{"formula": "Zn2Ni7CoLa2", "sg": "P-6m2", "xc": "PET-OMat-S (machine-learned potential)", "cell volume V (12 atoms) [Å³]": 178.1, "volume per atom [Å³]": 14.84}
{"formula": "Ba8O7", "sg": "P4/mmm", "xc": "r²SCAN+rVV10", "unit cell volume (15 atoms) [Å³]": 338.7}
{"formula": "Tb6OsO12", "sg": "R-3", "xc": "r²SCAN", "unit-cell volume (hexagonal axes) [Å³]": 778.6, "number of formula units Z": 3}
{"formula": "CsSbSTe", "sg": "R3m", "xc": "r²SCAN+SOC", "unit cell volume (hexagonal axes, Z = 3) [Å³]": 412.2, "volume per atom [Å³]": 34.35}
{"formula": "ZnO", "sg": "F-43m", "xc": "r²SCAN+rVV10", "cell volume (Z = 4) [Å³]": 93.52}
{"formula": "Mn8VHf3", "sg": "P3m1", "xc": "r²SCAN", "cell volume V [Å³]": 185.2, "number of atoms in the cell": 12, "volume per atom [Å³]": 15.43}
{"formula": "CsCl-type GaIr", "xc": "r²SCAN", "cell volume [Å³]": 27.72, "number of atoms in the cell": 2}
{"formula": "Mo2Sr2N5", "sg": "Pmm2", "xc": "r²SCAN", "cell volume V [Å³]": 138.5, "number of formula units Z": 1, "volume per atom [Å³]": 15.39}
{"formula": "Th3Te3H3IBr2", "sg": "Cm", "xc": "r²SCAN+rVV10", "unit cell volume (Z = 2) [Å³]": 653.5, "volume per atom [Å³]": 27.23}
{"formula": "Sb2S2Te", "sg": "I4/mmm", "xc": "r²SCAN", "cell volume [Å³]": 256.6, "number of atoms in the cell": 10}
{"formula": "AlAgSe2", "sg": "Fdd2", "xc": "GGA-PBEsol", "remark": "doubtful: it relaxed to a cell whose proportions differ from the given one's by over 8%", "unit cell volume (Z = 8) [Å³]": 770.4}
{"formula": "Al3CuPtRu", "sg": "Pmmm", "xc": "GGA-PBEsol", "unit cell volume [Å³]": 95.49, "number of atoms in the cell": 6}